Crystal & Symmetry & Functional & Result \\
\hline
monoclinic CoPt$_{3}$Bi$_{8}$ & P2/m, No. 10 & r²SCAN+rVV10 & unscreened Drude plasma energy 3.91 eV; lowest of the three principal unscreened plasma energies 3.33 eV; lowest plasmon excitation energy 15.85 eV; fraction of incident sunlight absorbed by an opaque specimen 38 %; T$_{lum}$ (film thickness 10 nm) 14 %; width of the photon-energy range with hyperbolic dispersion 0.00 eV \\
In2GaAsSb2 & Cm & PBEsol+D3(BJ) & theoretical E$_{gap}$ 0.0 eV \\
rhombohedral TlVF$_{2}$ & R-3m, No. 166 & r²SCAN+U+rVV10 & wavelength of the reflectance dip 700 nm; reflectivity at the dip 59 % \\
MgNiBN & P4/nmm & DFT (r2SCAN) & theoretical E$_{gap}$ 0.0 eV \\